crystal	space group	method	remark	d_max from Mg to its first coordination shell [Å]
MgZrF6	P4/mmm	HSE06	doubtful	2.153